Simulation summary

formula, space group, functional, remark, total-energy difference E − E(ordered I-42m) [meV atom⁻¹]
Ag2ZnSnS4, Aem2, r2SCAN50, doubtful: it includes the strain energy of another functional's geometry, -3.236